Computed values

r2SCAN+rVV10 gives Sr3PbSe [Pm-3m] a unit-cell volume (5 atoms) of 194.5 Å³. PBEsol gives Ba2ZnN2 [I4/mmm] a unit-cell volume (10 atoms) of 217.9 Å³. r2SCAN gives SrMg3Si4O12 [C2, monoclinic] a unit-cell volume of 445.2 Å³ and a number of formula units Z of 2. r2SCAN+rVV10 gives IrTe6Br3 [R-3c, rhombohedral] a unit-cell volume (hexagonal axes) of 1865 Å³, a number of formula units Z of 6 and a volume per atom of 31.09 Å³. r2SCAN+U predicts that MgMn19O20 [Pm, monoclinic] has a unit-cell volume (40 atoms) of 530.0 Å³ and a volume per atom of 13.25 Å³. HSEsol gives Cu2Ga2Se3S [C2] a unit-cell volume (16 atoms) of 329.0 Å³. revPBE+D3 gives Cs5P5Se12 [P-4, tetragonal] a unit-cell volume of 1436 Å³, a number of atoms in the cell of 44 and a volume per atom of 32.63 Å³. MS0 predicts that Hf2V3Mn [R-3m, rhombohedral] has a unit-cell volume (hexagonal axes, Z = 3) of 275.0 Å³. PBEsol gives SnPb3STe3 [Pmm2, orthorhombic] a unit-cell volume of 251.4 Å³ and a number of formula units Z of 1. r2SCAN+rVV10 predicts that MoB6O12 [R-3, rhombohedral] has a unit-cell volume (hexagonal axes, Z = 3) of 584.8 Å³ and a volume per atom of 10.26 Å³. PBEsol predicts that TaMo5 [Cmmm] has a unit-cell volume (12 atoms) of 187.9 Å³. r2SCAN gives Mg4GaGe3 [Pmm2, orthorhombic] a unit-cell volume (8 atoms) of 157.6 Å³. PET-OMat-S (machine-learned potential) gives RhAl3 [R-3m, rhombohedral] a unit-cell volume (hexagonal axes) of 185.3 Å³, a number of formula units Z of 3 and a volume per atom of 15.44 Å³. SCAN+rVV10 gives Ba2Sc2O5 [P4/mmm, tetragonal] a unit-cell volume of 140.2 Å³, a number of formula units Z of 1 and a volume per atom of 15.58 Å³. MACE-MPA-0 (machine-learned potential) gives HfZr3Co4 [Pmmm, orthorhombic] a unit-cell volume of 128.9 Å³, a number of formula units Z of 1 and a volume per atom of 16.12 Å³. r2SCAN predicts that Ni5Zn2Si [Cmmm] has a unit-cell volume (Z = 2) of 176.8 Å³ and a volume per atom of 11.05 Å³.